Calculated properties

Q: What does HSE06 give for CaCu2O4 (space group I41/a)?
A: The phonon thermal conductivity in the direction of highest conductivity at 300 K from HSE06 Boltzmann transport calculations is 18.65 W m-1 K-1 and the HSE06 isotope effect P = κ_pure/κ_nat − 1 on the lattice thermal conductivity at 300 K is 1.17 %.

Q: What does HSE06 give for ZrRuS (space group F-43m)?
A: The calculated Eg^dir is 0.795 eV.

Q: What does optB88-vdW give for Ag2RhO2F (space group P-3m1)?
A: The enthalpy of formation is -0.83 eV atom⁻¹.

Q: What does r²SCAN+U give for CaAgCuF6 (space group P-1)?
A: The maximum local spin magnetic moment μ_spin within a sphere is 0.80 Bohr magnetons and the energy of the lowest competing magnetic order relative to the lowest altermagnetic order is -11 meV per magnetic atom.

Q: What does r2SCAN give for Pd4Pt3Ag2 (space group C2/m)?
A: The Bader volume averaged over Pd sites is 14.7 Å³, the Bader volume averaged over Pt sites is 17.2 Å³ and the Bader volume averaged over Ag sites is 14.4 Å³.

Q: What does r2SCAN give for Fe2NiPt5 (space group Pbam)?
A: The D(EF) with spin-orbit interaction is 0.57 per eV per atom and the spin-orbit-corrected cohesive energy E_coh is 5.22 eV atom⁻¹.

Q: What does RPBE give for the (010) surface plane of Sc5Si6 (space group Cmmm)?
A: The carbon adsorption energy calculated with the RPBE functional is 2.45 eV.

Task: estimate the r²SCAN+rVV10 shifted to the HSE06 gap result for C24H26Cl14N4Si (space group C2/m).
Answer: refractive index extrapolated to infinite wavelength 1.71, high-frequency dielectric constant 2.93, refractive index at 589 nm 1.74, optical anisotropy Δn in the long-wavelength limit 0.119, birefringence Δn at 589 nm 0.129 and Abbe number 31

Q: What does r2SCAN give for Sc2Fe (space group C2/m)?
A: The enthalpy of formation is 0.04 eV atom⁻¹.

Q: What does r2SCAN give for Y2TiIr3 (space group P63/mmc)?
A: The mean interband ε″ (800–2500 nm) is 38.

Task: estimate the r2SCAN result for Sc3Ni2Si3 (space group Cmcm).
Answer: percentage change in lattice constant a for a volume change of 1% 0.29, per cent change in b-axis length for a unit-cell volume change of 1 per cent 0.36 and percent change in lattice parameter c per 1% change in volume 0.35

Task: estimate the r2SCAN result for NbMo7 (space group P4/mmm).
Answer: mean interband ε″ (800–2500 nm) 29